We ran r2SCAN+U on Cu2MgMn4(PO4)6 in P1 and found that its bulk over shear modulus is 2.24, its longitudinal sound speed is 6.34 km/s, its transverse sound speed is 3.35 km/s, its mean sound speed is 3.75 km/s, its Debye temperature is 489 K and its minimum lattice thermal conductivity is 1.4 W/(m K). When electrons in the conduction band of hafnium carbodiimide (Hf(CN2)2) in #60 is calculated with HSE06 + spin-orbit coupling, the highest power factor over relaxation time (300 K) is 8.0 ×10¹⁰ W/(m K² s) and the highest power factor over relaxation time (600 K) is 21 ×10¹⁰ W/(m K² s). We ran DFT (r2SCAN) on LaW2Ge2C in P4/mmm and found that its nearest neighbours (W–C) is 2.12 Å, its nearest neighbours (Ge–Ge) is 2.50 Å and its nearest neighbours (La–C) is 2.82 Å. When magnesium-site iridium in antifluorite dimagnesium carbide (site fraction 1/32) is calculated with DFT (LDA), the calculated widest gap near the Fermi level is 0.570 eV and the calculated gap between filled and empty levels is 0.000 eV. We ran rSCAN on ordered In0.25Al0.5Ga0.25Sb in #82 (remark: doubtful: it includes the strain energy of another functional's geometry) and found that its energy of formation is -0.27 eV per atom. When ZrSc2As3 in #62 is calculated with DFT (r2SCAN), the band centre from the Fermi level (filled shells, As 4p) is -3.41 eV. We ran DFT (r2SCAN) on Pt7MgSi2 in #139 and found that its plasma frequency is 4.03 eV, its rms Fermi velocity is 4.68 ×10⁵ m/s, its resistivity times mean free path is 16.3 ×10⁻¹⁶ Ω m², its lowest plasma frequency is 3.80 eV, its highest plasma frequency is 4.14 eV and its resistivity times mean free path along best axis is 16.0 ×10⁻¹⁶ Ω m². When carbon on the sulfur site in ordered Al2CSe0.5S0.5 in #82 (under the most favorable growth conditions for the defect) is calculated with r2SCAN with HSE06 band edges, the formation energy with Fermi level in mid gap is 3.38 eV. We ran r2SCAN+rVV10 on a film of cubic Cu(100) on orthorhombic Ca3Ti2O7(100) and found that its shortest distance across is 2.03 Å and its interface dipole is 2.50 eV. We ran r2SCAN shifted to the HSE06 gap on ordered Cs0.5Li0.5AcO2 in #63 and found that its refractive index at long wavelengths is 1.89, its electronic permittivity is 3.56, its refractive index at 589 nm is 1.92, its birefringence at long wavelengths is 0.013, its birefringence at 589 nm is 0.014 and its Abbe number is 37. When electrons in the conduction band of niobium pentoxide (Nb2O5) in #5 is calculated with HSE06 + spin-orbit coupling, the highest power factor over relaxation time (300 K) is 9.9 ×10¹⁰ W/(m K² s), the highest power factor over relaxation time (600 K) is 30 ×10¹⁰ W/(m K² s) and the highest power factor over relaxation time (900 K) is 49 ×10¹⁰ W/(m K² s). When TbCsS2 in #194 is calculated with hybrid DFT (HSE06), the electronic permittivity is 4.54, the refractive index is 2.13, the birefringence is 0.110, the reflectance below the gap is 0.131 and the electronic polarisability is 14.9 Å³ per formula unit. We ran r2SCAN shifted to the HSE06 gap on monoclinic cadmium orthotellurate and found that its calculated onset above band gap is 0.88 eV, its onset of direct absorption at 10 per μm is 3.92 eV, its direct absorption at 589 nm is 0.00 per μm and its efficiency of an ideal solar cell 0.5 μm thick by direct absorption is 3.3 %. When ordered GaP0.5As0.5 in #12 is calculated with PBEsol+D3(BJ) (remark: doubtful: it includes the strain energy of another functional's geometry), the energy of formation is -0.18 eV per atom. When BeZnSe2 in #160 (temperature: 300) is calculated with r2SCAN+rVV10, the lattice thermal conductivity in its best direction at 300 K by the Boltzmann equation in r2SCAN is 24.97 W/(m K), the mean lattice thermal conductivity with one isotope of each element at 300 K by the Boltzmann equation in r2SCAN is 25.69 W/(m K), the share of the heat-carrying phonons' scattering that is by four-phonon collisions at 300 K by the Boltzmann equation in r2SCAN is 11.1 %, the free path beyond which half of the heat is carried at 300 K by the Boltzmann equation in r2SCAN is 110.4 nm, the lattice thermal conductivity along a at 300 K by the Boltzmann equation in r2SCAN is 24.97 W/(m K) and the lattice thermal conductivity along b at 300 K by the Boltzmann equation in r2SCAN is 24.97 W/(m K). We ran hybrid DFT (HSE06) on fluorine at an interstitial site paired with hafnium-site yttrium in monoclinic hafnium oxide in #14 (remark: Y_Hf–F_i(0) can rearrange into a lower defect; the host may rearrange around Y_Hf–F_i(0); Y_Hf–F_i can rearrange into a lower defect) and found that its net spin moment (charge 0) is 0 μB. We ran r2SCAN + spin-orbit coupling on Ti2Se3 in #148 and found that its spin magnetisation is 0.08 T. When ZnCoMn4N2 in #187 is calculated with DFT (r2SCAN), the net moment is 0.00 μB per atom. We ran DFT (r2SCAN) on CdZn3Se2Te2 in R3m (+1.5% uniaxial strain along [11-20]) and found that its lowest optical phonon at the zone centre (negative if imaginary) is 28.31 cm⁻¹. We ran DFT (r2SCAN) on Os3Ba2O8 in #12 and found that its volume is 15.2 Å³ per atom. We ran DFT (r2SCAN) on CuPt7 (110) in #225 (top layer half a layer of Pt, then Pt3Cu) and found that its tensile surface stress averaged over directions is 2.9 N/m. When Nb2Cr3Fe3Li4O16 in #8 is calculated with r2SCAN+U, the energy above hull is 28 meV/atom and the density is 4.57 g/cm³. We ran r2SCAN+D3(BJ) on tin-site bismuth (site 2 of 2) in Sn2NbHfS8 in #156 (site fraction 1/6) and found that its substitution energy is 1.56 eV. When ordered Mo0.5W0.5F5 in #2 is calculated with hybrid DFT (HSE06), the largest spin moment on one atom is 0.826 μB. When Rh6LaSiAs3 in #187 is calculated with DFT (r2SCAN), the interband ε2 (0.5 eV) is 42, the interband ε2 (0.75 eV) is 28, the interband ε2 (1 eV) is 19, the interband ε2 (1.25 eV) is 18, the interband ε2 (1.5 eV) is 23 and the interband ε2 (2 eV) is 22. When IrRh3B3 in #148 is calculated with DFT (r2SCAN), the volume is 11.0 Å³ per atom. We ran vdW-DF2 on gamma-magnesium orthogermanate (ε_[001] = +1.5%, uniaxial) and found that its calculated smallest direct gap is 2.624 eV. As measured, Mg2GeO4 (spinel, Fd-3m) has an optical gap of 5.1 eV (film, spectroscopic ellipsometry). When germanium-site vanadium in ordered Ge0.5Si0.5O2 in #152 is calculated with r2SCAN with HSE06 band edges, the transition level above valence band (+1/0) is 3.44 eV, the transition level below conduction band (+1/0) is 3.06 eV, the transition level above valence band (0/-1) is 5.07 eV and the transition level below conduction band (0/-1) is 1.43 eV. We ran r2SCAN+rVV10 on MnPtS4 in C2/m and found that its gap slope with pressure is -176 meV/GPa, its calculated gap slope with log volume is 4.61 eV, its calculated least direct gap slope with log volume is 3.87 eV, its log moment slope with log volume is 0.24 and its hydrostatic bulk modulus is 26.3 GPa. When Ba5Bi2OTe in P4/mmm is calculated with DFT (r2SCAN), the hole mass (harmonic mean over directions) is 0.232 m_e, the shear modulus (Hill average) is 19.39 GPa, the Young's modulus (Hill average) is 48.63 GPa, the elastic constant C11 is 64.68 GPa and the elastic constant C12 is 19.69 GPa. When the (21-32) surface of HfTi7 in P-6m2 is calculated with DFT (r2SCAN), the surface energy is 2.23 J/m². When HgAu2SiSe3S in Cm is calculated with r2SCAN+rVV10, the net moment is 0.00 μB per atom.